Ta$_2$CoRh (P4/mmm) by r2SCAN meta-GGA → cell volume 60.04 Å³, number of formula units Z 1
Ga$_3$AlAs$_4$ (Cm) by DFT (PBEsol) → cell volume 364.1 Å³, number of atoms in the cell 16
SrNbO3 (I4/mcm) by DFT (PBEsol) → cell volume 257.9 Å³, number of formula units Z 4, volume per atom 12.90 Å³
Ba$_3$Sc$_2$O$_6$ (I4/mmm) by r2SCAN meta-GGA → cell volume (22 atoms) 368.7 Å³